Within r²SCAN, Ba₅Sr [Cm] is found to have an electron population outside the atomic regions per formula unit of 0.39.
Within r²SCAN, Y3Sc [Cmcm] is found to have an electron population outside the atomic regions per formula unit of 0.19.